Computed values

CdSnAs2 (110) [I-42d]/CdS (110) [F-43m] heterojunction by r2SCAN+rVV10 with HSE06 band edges (remark: not checked against measurements) -> Ev(film) - Ev(substrate) 1.40 eV, Ec(film) - Ec(substrate) -0.52 eV
Nb2O5 (100) [C2/c]/BaSb2O6 (10-11) [P-31m] heterojunction by r2SCAN+rVV10 with HSE06 band edges -> Ev(film) - Ev(substrate) 0.358 eV, Ec(film) - Ec(substrate) -0.401 eV
InGaSb2 (001) [P-4m2] [zincblende (100)]/PbTiO3 (100) [P4mm] heterojunction by r2SCAN+rVV10 with HSE06 band edges -> Ev(film) - Ev(substrate) 2.68 eV, Ec(film) - Ec(substrate) -0.0688 eV
I41/a SrZnF4(112) on R-3m RbLuO2(10-14) by r2SCAN+rVV10 with HSE06 band edges -> Ev(film) - Ev(substrate) -5.04 eV, Ec(film) - Ec(substrate) -2.55 eV
Ia-3 Pr2O3(110) on Pnma GdScO3(001), fit 2 by r2SCAN+rVV10 with HSE06 band edges (remark: 4f levels left out) -> Ev(film) - Ev(substrate) -0.00328 eV, Ec(film) - Ec(substrate) -1.24 eV
Ca2Si (100) [Pnma]/KAs (001) [P2_12_12_1] heterojunction by r2SCAN+rVV10 with HSE06 band edges -> Ev(film) - Ev(substrate) 1.17 eV, Ec(film) - Ec(substrate) 0.50 eV
SrMg2N2 (0001) [P-3m1]/CaTa4O11 (11-20) [P6_322] heterojunction by r2SCAN+rVV10 with HSE06 band edges -> Ev(film) - Ev(substrate) 2.05 eV, Ec(film) - Ec(substrate) 0.05 eV
Cu2CdSnTe4 (001) [I-42m]/Zn2SnO4 (001) [Imma] [spinel (100)] heterojunction by r2SCAN+rVV10 with HSE06 band edges -> Ev(film) - Ev(substrate) 2.01 eV, Ec(film) - Ec(substrate) -0.295 eV